SrPbSe₂ (C2/m, monoclinic) (at the lattice parameters of SrSnSe₂) was studied in DFT-LDA, where its theoretical lowest direct band-gap energy E_dir equals 0.538 eV.